DFT results

1. In4AsSe (P-3m1, trigonal): DFT (r2SCAN) unit cell volume 158.1 Å³, number of atoms in the cell 6